Computed values

compound & space group & system & theory & result \\
\hline
Co3FeN4 & I-42m & - & DFT (r2SCAN) & energy above hull 129 meV/atom; cohesive energy 4.68 eV/atom; states at Fermi level 0.48 per eV per atom; unenhanced Sommerfeld coefficient 9.04 mJ/(mol K²); density 6.29 g/cm³ \\
Al₇C₃N₃ & P6₃mc & - & DFT (r2SCAN) & bulk modulus at 300 K 175 GPa; heat capacity at constant pressure at 300 K 213 J/(mol K); specific heat at 300 K 0.799 J/(g K); electrons part of heat capacity 1 J/(mol K) \\
La4Sn2As & I-42d & - & DFT (r2SCAN) & energy above hull 44 meV/atom; cohesive energy 4.70 eV/atom; states at Fermi level 0.76 per eV per atom; unenhanced Sommerfeld coefficient 12.60 mJ/(mol K²); density 6.40 g/cm³; formation energy with spin-orbit coupling -1.112 eV/atom \\
Sc2GeBr2 & R-3m & - & r2SCAN+rVV10 & vibrational entropy (50 K) 16.5 J/(mol K); vibrational entropy (100 K) 58.0 J/(mol K); vibrational entropy (200 K) 126.0 J/(mol K); vibrational entropy (298 K) 171.5 J/(mol K); vibrational entropy (600 K) 256.0 J/(mol K); vibrational entropy (1000 K) 319.5 J/(mol K) \\
Al₃Ti₂Zn₃ & Pmmm & - & DFT (r2SCAN) & energy above hull 0.0 meV/atom; cohesive energy 3.47 eV/atom; states at Fermi level 0.35 per eV per atom; unenhanced Sommerfeld coefficient 6.72 mJ/(mol K²); density 5.19 g/cm³ \\
Ti2Nb2C3 & C2/m & - & DFT (r2SCAN) & vibrational entropy (50 K) 2.8 J/(mol K); vibrational entropy (100 K) 19.6 J/(mol K); vibrational entropy (200 K) 67.2 J/(mol K); vibrational entropy (298 K) 112.0 J/(mol K); vibrational entropy (600 K) 213.5 J/(mol K); vibrational entropy (1000 K) 298.2 J/(mol K) \\
CoNbRu & P6₃/mmc & - & PBEsol+DMFT & electronic heat capacity coefficient γ 7.974 mJ/(mol K²) \\
Co₇FeSnTa₃ & R3m & under 12 GPa & PBEsol+DMFT & electronic heat capacity coefficient γ 53.38 mJ/(mol K²) \\
Ca₂CuGa₃ & Pmm2 & - & DFT (r2SCAN) & energy above hull 18 meV/atom; cohesive energy 3.24 eV/atom; states at Fermi level 0.40 per eV per atom; unenhanced Sommerfeld coefficient 5.70 mJ/(mol K²); density 4.65 g/cm³ \\
Ba₃InPd₃ & Cmcm & - & DFT (r2SCAN) & energy above hull 36 meV/atom; cohesive energy 3.57 eV/atom; states at Fermi level 0.72 per eV per atom; unenhanced Sommerfeld coefficient 11.83 mJ/(mol K²); density 6.84 g/cm³ \\
AlInP₂ & Cm & - & PET-OMAD-S (machine-learned potential) & mean linear thermal expansion coefficient at 300 K 2.927 10⁻⁶/K; mean Grüneisen parameter at 300 K 0.408; heat capacity at constant pressure at 300 K 87.08 J/(mol K); entropy at 298.15 K 109.44 J/(mol K) \\
AlNi₄Si₃Y₂ & P4̄m2 & - & DFT (r2SCAN) & energy above hull 0.0 meV/atom; cohesive energy 5.28 eV/atom; states at Fermi level 0.54 per eV per atom; unenhanced Sommerfeld coefficient 12.8 mJ/(mol K²); density 5.81 g/cm³ \\